Calculated properties

Crystal, Symmetry, System, Theory, Remark, Result
VRh₆Zn₅, "Cmmm, #65", -, r2SCAN, -, elastic tensor component C44 105 GPa; elastic tensor component C55 106 GPa; elastic tensor component C66 54.6 GPa
AgHg₂GaS₄, "I-42m, #121", "+2% biaxial strain in the (001) plane, other dimensions held", LDA, -, lowest optical phonon frequency at Γ (imaginary shown as negative) 33.56 cm^-1
Nb₁₂Sn₃Sb, "Pmmm, #47", -, r2SCAN, "metallic, and in good metals electrons carry most of the heat", B/G 3.80; v_l 5.13 km s⁻¹; sound velocity v_T (shear mode) 2.27 km s⁻¹; v_m 2.56 km s⁻¹; characteristic Debye temperature Θ 287 K; minimum phonon thermal conductivity 0.77 W m⁻¹ K⁻¹
Ti₄O, "R-3, #148", -, r2SCAN, -, B_0 153 GPa
Y₂Ru₄Ge₂AsP, "Amm2, #38", -, PBEsol, doubtful: it relaxed to a cell whose proportions differ from the given one's by over 8%, "DOS near E_F (about ±0.4 eV) 0.407 states/eV per atom; G_VRH 83.96 GPa; Young's modulus (Voigt–Reuss–Hill average) 214.5 GPa; largest normal-mode wavenumber at the simulation cell's Brillouin-zone center 386.2 cm^-1; E_mix (ref. YRu₂GeP and YRu₂GeAs, both I4mm) 1.813 meV/atom; VRH Poisson's ratio 0.277"
Ag₂Ga₈Al, "C2/m, #12", -, r2SCAN, -, "ε″ (interband, 3 eV) 15; ε″ (interband, 5 eV) 3.3"
UPt4Sn, F-43m, -, optB88-vdW, -, atomic volume 19 Å³/atom
K₂O₂, "Cmce, #64", electron transport, HSE06+SOC, -, Seebeck coefficient S at T = 600 K and doping concentration 1e+18 cm⁻³ -661 μV/K; Seebeck coefficient S at T = 600 K and doping concentration 1e+19 cm⁻³ -463 μV/K; Seebeck coefficient S at T = 600 K and doping concentration 1e+20 cm⁻³ -268 μV/K; Seebeck coefficient S at T = 600 K and doping concentration 1e+21 cm⁻³ -96 μV/K
Zn₄SSeTe₂, "I-42m, #121", -, PBEsol, -, directionally averaged hole effective mass (harmonic mean) 0.211 mₑ; G_VRH 26.97 GPa; Young's modulus (Voigt–Reuss–Hill average) 70.22 GPa; elastic stiffness coefficient c11 82.72 GPa; elastic stiffness coefficient c12 47.88 GPa; elastic stiffness coefficient c13 47.38 GPa
Pb₅Bi₂Te₈, "P-3m1, #164", -, r2SCAN+rVV10, -, atomic volume 34 Å³/atom
MgCoRh₂C, "P4/mmm, #123", -, r2SCAN, -, L* 80; CIELAB red-green coordinate a* 3; b* coordinate in CIELAB colour space 3; metric chroma C*_ab 4
Ba₂CaC₆O₆N₆, "R-3, #148", F_O center, r2SCAN with HSE06 band edges, further charges may be stable, 0–0 transition energy for hole capture starting from charge state -1 3.57 eV; relaxation energy for hole capture in charge state -1 1.61 eV; mean phonon energy ħω for hole capture at q = -1 108 meV; classical activation energy for non-radiative capture of a hole by the defect with charge -1 0.60 eV; PL peak position for radiative hole capture by the -1 charge state 1.96 eV; emission bandwidth at 300 K for hole capture by a center of charge -1 0.99 eV
Au₂HgGeS₂Se₂, "C2, #5", -, PBEsol, -, lowest optical phonon frequency at Γ (imaginary shown as negative) 30.30 cm^-1
SrLaIr4, F-43m, -, r2SCAN, -, spectral reflectance R(λ) at 450 nm 59 %; spectral reflectance R(λ) at 550 nm 72 %; spectral reflectance R(λ) at 633 nm 69 %; spectral reflectance R(λ) at 650 nm 69 %
YMg₄Zn, "Pmma, #51", -, r2SCAN, -, L* 87; CIELAB red-green coordinate a* 1; b* coordinate in CIELAB colour space -1; metric chroma C*_ab 2
Y₂PoSe₂, "Immm, #71", -, r2SCAN+rVV10 shifted to the HSE06 gap, -, "calculated excess of the optical onset over the energy gap 0.35 eV; lowest photon energy with direct absorption coefficient α_dir ≥ 10 μm⁻¹ 2.56 eV; α_dir(589 nm) 0.00 per μm; ideal solar cell efficiency η (thickness L = 0.5 μm, direct absorption) 12.8 %"
Y₆WO₁₂, "R-3, #148", hole carriers, HSE06+SOC, -, Seebeck coefficient S at T = 900 K and doping concentration 1e+18 cm⁻³ 849 μV/K; Seebeck coefficient S at T = 900 K and doping concentration 1e+19 cm⁻³ 651 μV/K; Seebeck coefficient S at T = 900 K and doping concentration 1e+20 cm⁻³ 452 μV/K; Seebeck coefficient S at T = 900 K and doping concentration 1e+21 cm⁻³ 252 μV/K
α-SeO₂, -, -, HSE06, -, calculated E_g^dir 5.34 eV
YCuAs₂, "P4/nmm, #129", -, r2SCAN, -, interband ε_2 averaged over 800–2500 nm 15
RaZnAm₂S₅, "I4/mcm, #140", -, HSE06, -, calculated band gap 1.2 eV
Co₂(OH)₃Br, "C2/m, #12", -, r2SCAN+U, -, phonon contribution to the Helmholtz free energy (T = 50 K) 139 meV/atom; phonon contribution to the Helmholtz free energy (T = 100 K) 138 meV/atom; phonon contribution to the Helmholtz free energy (T = 200 K) 128 meV/atom; phonon contribution to the Helmholtz free energy (T = 298 K) 113 meV/atom; phonon contribution to the Helmholtz free energy (T = 600 K) 34 meV/atom; phonon contribution to the Helmholtz free energy (T = 1000 K) -120 meV/atom
BaTl2Se2O8, R-3m, -, SevenNet-0 (machine-learned potential), -, B_0 12 GPa
Mg₁₄ZnIn, "P4/mmm, #123", -, r2SCAN, -, Drude plasma frequency in the a direction 7.2 eV; plasma energy along the c axis 7.3 eV
PdSbO₄, "P2/c, #13", -, r2SCAN, -, shortest Sb–O distance 1.97 angstrom; shortest Pd–O distance 2.00 angstrom
I-42d CuAlSe₂(101)/P6₃mc CdSe(11-20) interface, -, -, r2SCAN+rVV10, -, ideal work of separation (W_sep) 0.489 J/m²; shortest interatomic distance across the interface 2.46 angstrom; interface dipole barrier 0.401 eV
MoNiP2, P63/mmc, -, r2SCAN, -, B_0 200 GPa
MgCu₂Au, "Pmmn, #59", -, r2SCAN, -, elastic tensor component C11 207 GPa; elastic tensor component C12 79.1 GPa; elastic tensor component C13 74.0 GPa; elastic tensor component C22 175 GPa; elastic tensor component C23 97.5 GPa; elastic tensor component C33 166 GPa
Hf₃GeCN, "P-3m1, #164", "Si_Ge center, 1 in 6", r2SCAN, -, lattice parameter a 3.250 angstrom; c-axis length 18.73 angstrom; mean dopant-site bond length (CN = 6) 2.802 angstrom; change in average atomic volume -0.263 %
MgCd₃Hg₂S₆, "P3m1, #156", -, SevenNet-l3i5+D3(BJ) (machine-learned potential), -, lowest optical phonon frequency at Γ (imaginary shown as negative) 18.41 cm^-1
Nb3O5, Cc, -, PBEsol+U, -, "maximum TSM electromechanical coupling k² 2.3 %; highest e_31,f under substrate clamping 0.50 C m⁻²; energy-harvesting figure of merit FOM_max 1.9 GPa"
Tl₂Pu₂TeSe₆, "C2/m, #12", -, r2SCAN+rVV10, -, energy above the ground-state hull 74 meV/atom; cohesion energy 3.78 eV per atom; ρ_calc 7.26 g/cc; formation energy E_f calculated with spin–orbit coupling (SOC) -0.931 eV per atom
ZrMnCoGe, "F-43m, #216", +3% biaxial strain in the (001) plane, rev-vdW-DF2, -, strain energy per atom 24.65 meV/atom; ⟨σ_∥⟩ (tension positive) 9.414 GPa